First-principles data

With r2SCAN with HSE06 band edges, we obtain for substitutional phosphorus on the nitrogen site in Sr2CrN3 (space group P-1) (2i site at (0.13, 0.35, 0.74)) a transition level above valence band (0/-1) of 1.49 eV and a transition level below conduction band (0/-1) of 0.46 eV. Calculations on a lutetium-site vacancy in lutetium gallium garnet (space group Ia-3d) with r2SCAN with HSE06 band edges yield a transition level above valence band (-2/-3) of 2.20 eV and a transition level below conduction band (-2/-3) of 3.01 eV. Calculations on substitutional beryllium on the aluminum site in aluminum nitride with PBE0 yield a transition level above valence band (0/-1) of 1.39 eV. With r2SCAN with HSE06 band edges, we obtain for an oxygen-site vacancy in ordered Mg0.25Cd0.75O (space group P-43m) (remark: further charges may be stable) a transition level above valence band (+2/0) of 1.27 eV and a transition level below conduction band (+2/0) of 0.56 eV. With HSE06, we obtain for a complex of a silicon-on-carbon antisite defect and substitutional nitrogen on the carbon site in 4H-silicon carbide a transition level above valence band (+1/-1) of 3.10 eV and a transition level below conduction band (+1/-1) of 0.04 eV. Calculations on substitutional lithium on the magnesium site in ordered Mg0.5Zn0.5Te (space group P-4m2) with r2SCAN+rVV10 with HSE06 band edges (remark: further charges may be stable) yield a transition level above valence band (0/-1) of 0.38 eV and a transition level below conduction band (0/-1) of 2.17 eV. With HSE06, we obtain for substitutional silicon on the oxygen site in ferroelectric orthorhombic hafnium oxide (site 4a: 0.13 0.43 0.36) (remark: further charges may be stable) a transition level above valence band (+4/+2) of 3.42 eV, a transition level below conduction band (+4/+2) of 2.66 eV, a transition level above valence band (+2/0) of 3.99 eV, a transition level below conduction band (+2/0) of 2.09 eV, a transition level above valence band (0/-2) of 4.68 eV and a transition level below conduction band (0/-2) of 1.40 eV. With HSE06, we obtain for the yttrium self-interstitial in Y6SeO12 (space group R-3) a transition level above valence band (+3/+1) of 0.91 eV and a transition level below conduction band (+3/+1) of 3.01 eV.